the 3R-AgInO<sub>2</sub> (01-15) surface was studied in DFT (r2SCAN), where its γ<sub>surf</sub> equals 1.01 J/m2.
Within DFT (r2SCAN), the hexagonal LaRh<sub>3</sub>Ga<sub>2</sub> (30-31) surface (P6/mmm) is found to have a γ<sub>surf</sub> of 1.62 J/m2.
the orthorhombic AgPtPS<sub>2</sub> (150) surface (Cmc2<sub>1</sub>) was studied in r2SCAN+rVV10, where its γ<sub>surf</sub> equals 0.95 J/m2.
Within DFT (r2SCAN), the trigonal Ca<sub>3</sub>SeS<sub>2</sub> (10-10) surface (P-3m1) (outermost layer Ca (out of CaS), subsurface S (out of CaS) and CaSe) is found to have a γ<sub>surf</sub> of 1.13 J/m2.
the cubic Cr<sub>3</sub>Pt (111) surface (Pm-3n) (outermost layer half a plane of Pt, subsurface 3 Cr) was studied in DFT (r2SCAN), where its γ<sub>surf</sub> equals 2.10 J/m2.
Within DFT (r2SCAN), the trigonal In<sub>2</sub>UO<sub>6</sub> (10-11) surface (P321) (remark: may be polar) is found to have a γ<sub>surf</sub> of 0.91 J/m2.
Within r2SCAN+rVV10, the (110) surface of Mg2CdZn2Se5 (Imm2) is found to have a γ<sub>surf</sub> of 0.75 J/m2.
Within SOGGA, the (100) surface of Mn5Co (Cmmm) (7.0 Å film) (remark: doubtful: it includes the strain energy of another functional's geometry) is found to have a γ<sub>surf</sub> of 3.54 J/m2.
Within DFT (r2SCAN), the orthorhombic Fe<sub>5</sub>Ga<sub>3</sub>Ge<sub>2</sub> (010) surface (Cmcm) is found to have a γ<sub>surf</sub> of 1.45 J/m2.
The (111) surface of Bi2Ir2O7 (Fd-3m) was studied in DFT (r2SCAN), where its γ<sub>surf</sub> equals 1.16 J/m2.
Within DFT-PBEsol, the orthorhombic ZrWGe (100) surface (Pnma) (slab thickness = 14.0 Å) is found to have a γ<sub>surf</sub> of 3.08 J/m2.
the rhombohedral Mg<sub>4</sub>RhPd<sub>2</sub>Au (11-20) surface (R-3m) (slab thickness = 4.5 Å) was studied in PET-OMat-S (machine-learned potential), where its γ<sub>surf</sub> equals 1.03 J/m2.
Within r2SCAN+U, the (01-12) surface of Mn3WO6 (R-3) is found to have a γ<sub>surf</sub> of 0.92 J/m2.
the orthorhombic Ba<sub>3</sub>Ag (001) surface (Cmcm) (outermost layer Ba, subsurface BaAg) was studied in DFT (r2SCAN), where its γ<sub>surf</sub> equals 0.32 J/m2.
Within DFT (r2SCAN), the (11-1) surface of AsIO5 (C2/c) (remark: may be polar) is found to have a γ<sub>surf</sub> of 0.19 J/m2.
the monoclinic CaNb<sub>2</sub>O<sub>6</sub> (010) surface (C2/m) (slab thickness = 7.6 Å) was studied in DFT (LDA) (remark: doubtful: it includes the strain energy of another functional's geometry), where its γ<sub>surf</sub> equals 1.14 J/m2.